Calculated properties

With GGA-PBE, we obtain for sodium aluminum hydride (NaAlH4) in #88 a cell volume of 277.3 Å³ and a number of formula units Z of 4.